compound; symmetry; system; theory; remark; result
BiIrSe; P213; (210) surface; DFT (r2SCAN); -; surface ionization energy 4.66 eV
Sb2STe2; R-3m, No. 166; two-dimensional (2D) nanosheet, 2 layers; HSE06+D3; -; surface ionization energy 5.06 eV
Nb6Si2O11 (0001) surface; P-3m1, No. 164; -; DFT (r2SCAN); -; surface ionization energy 6.12 eV
SnHgSe2; -; two-dimensional (2D) nanosheet; PBEsol+D3; doubtful; ionization energy 4.80 eV